Crystal  Space group  Case  Functional  Result
Ag3Al4Cu3La2  Amm2, No. 38  +1.6% axial strain in the [010] direction  PBE+D3(BJ)  density of electronic states g(E) within roughly 0.4 eV on either side of the Fermi level 0.438 states/eV per atom
Au4Co  P-1, No. 2  -  PBEsol  density of electronic states g(E) within roughly 0.4 eV on either side of the Fermi level 0.844 states/eV per atom; maximum atom-resolved spin moment 1.860 μB